| crystal | symmetry | system | method | result |
|---|---|---|---|---|
| NiZr2S4 | C2/m | double counting: fixed, kelvin: 600 | PBEsol+DMFT at 600 K with a fixed double counting | share of the density of states projected onto magnetic ions at the poorer gap edge in dynamical mean-field theory (0 if there is no gap or a wide band sets it) 0.0 % |
| B2O5Si | No. 5 | - | DFT-PBE | total magnetic moment per atom 0.00 Bohr magnetons per atom |